Computed values

Crystal; Symmetry; Case; Theory; Remark; Result
zinc-blende GeSi; -; conduction electrons; r²SCAN + spin-orbit coupling; The undoped crystal's own electrons and holes change the coefficient by 10 μV/K or more up to 10¹⁹ per cm³ at 900 K, and the second set's often at heavier doping and lower temperature too. Those values hang on the gap, and on giving electrons and holes the same relaxation time. r2SCAN usually makes a gap too narrow. HSE06 gives these bands a gap of 1.04 eV; "Seebeck coefficient at 900 K (doping 1e+18 per cm³) -230 μV/K; Seebeck coefficient at 900 K (doping 1e+19 per cm³) -445 μV/K; Seebeck coefficient at 900 K (doping 1e+20 per cm³) -269 μV/K; Seebeck coefficient at 900 K (doping 1e+21 per cm³) -116 μV/K"
Zn2Sn2Sb3As; C2; holes; r²SCAN + spin-orbit coupling; The undoped crystal's own electrons and holes change the coefficient by 10 μV/K or more up to 10¹⁸ per cm³ at 300 K, up to 10¹⁹ at 600 K and up to 10²⁰ at 900 K, and the second set's often at heavier doping and lower temperature too. Those values, of which some even have their sign reversed, hang on the gap, and on giving electrons and holes the same relaxation time. r2SCAN usually makes a gap too narrow. HSE06 gives these bands a gap of 0.35 eV; "Seebeck coefficient at 900 K (doping 1e+18 per cm³) -67 μV/K; Seebeck coefficient at 900 K (doping 1e+19 per cm³) 13 μV/K; Seebeck coefficient at 900 K (doping 1e+20 per cm³) 171 μV/K"
Na2Cd(SO4)2 (sodium cadmium sulfate); C2/c; holes; r²SCAN + spin-orbit coupling; -; "Seebeck coefficient at 900 K (doping 1e+18 per cm³) 794 μV/K; Seebeck coefficient at 900 K (doping 1e+19 per cm³) 595 μV/K; Seebeck coefficient at 900 K (doping 1e+20 per cm³) 397 μV/K; Seebeck coefficient at 900 K (doping 1e+21 per cm³) 198 μV/K"
CsNaS; P4/nmm; holes; HSE06 + spin-orbit coupling; -; "Seebeck coefficient at 900 K (doping 1e+18 per cm³) 817 μV/K; Seebeck coefficient at 900 K (doping 1e+19 per cm³) 619 μV/K; Seebeck coefficient at 900 K (doping 1e+20 per cm³) 422 μV/K; Seebeck coefficient at 900 K (doping 1e+21 per cm³) 238 μV/K"
BaGeMg; P4/nmm; conduction electrons; HSE06 + spin-orbit coupling; -; "Seebeck coefficient at 900 K (doping 1e+18 per cm³) 31 μV/K; Seebeck coefficient at 900 K (doping 1e+19 per cm³) 30 μV/K; Seebeck coefficient at 900 K (doping 1e+20 per cm³) 17 μV/K; Seebeck coefficient at 900 K (doping 1e+21 per cm³) -52 μV/K"
Ag2CdS2Se2Sn; Fmm2; holes; HSE06 + spin-orbit coupling; -; "Seebeck coefficient at 900 K (doping 1e+18 per cm³) 614 μV/K; Seebeck coefficient at 900 K (doping 1e+19 per cm³) 499 μV/K; Seebeck coefficient at 900 K (doping 1e+20 per cm³) 309 μV/K; Seebeck coefficient at 900 K (doping 1e+21 per cm³) 148 μV/K"
Ba2YNbO6; Fm-3m; electrons; HSE06 + spin-orbit coupling; -; "Seebeck coefficient at 900 K (doping 1e+18 per cm³) -769 μV/K; Seebeck coefficient at 900 K (doping 1e+19 per cm³) -570 μV/K; Seebeck coefficient at 900 K (doping 1e+20 per cm³) -372 μV/K; Seebeck coefficient at 900 K (doping 1e+21 per cm³) -177 μV/K"
CdInSbS; R3m; holes; r²SCAN + spin-orbit coupling; The undoped crystal's own electrons and holes change the coefficient by 10 μV/K or more up to 10¹⁹ per cm³ at 300 K, up to 10¹⁹ at 600 K and up to 10²⁰ at 900 K, and the second set's often at heavier doping and lower temperature too. Those values hang on the gap, and on giving electrons and holes the same relaxation time. r2SCAN usually makes a gap too narrow. HSE06 gives these bands a gap of 0.04 eV; "Seebeck coefficient at 900 K (doping 1e+18 per cm³) 2 μV/K; Seebeck coefficient at 900 K (doping 1e+19 per cm³) 25 μV/K; Seebeck coefficient at 900 K (doping 1e+20 per cm³) 116 μV/K"